Calculated properties

crystal  space group  functional  result
ZrNi2Ga2  P4/nmm  r²SCAN  plasma frequency 3.98 eV; rms Fermi velocity 3.93 ×10⁵ m/s; resistivity times mean free path 12.8 ×10⁻¹⁶ Ω m²; lowest plasma frequency 2.36 eV; highest plasma frequency 4.58 eV; resistivity times mean free path along best axis 9.84 ×10⁻¹⁶ Ω m²
Au2Y  I4/mmm  r²SCAN  plasma energy (a) 4.8 eV; plasma energy (c) 5.1 eV
Al2CuBa  R-3m  r²SCAN  colour CIELAB (L*) 71; colour CIELAB (a*) -2; colour CIELAB (b*) 4; colour CIELAB (C*) 4
Ag2Mg9Y3  Immm  r²SCAN  electrons per atom (filled shells, Y 4d) 2.6; band centre from the Fermi level (filled shells, Y 4d) -1.17 eV; electrons per atom (filled shells, Ag 4d) 9.8; band centre from the Fermi level (filled shells, Ag 4d) -5.22 eV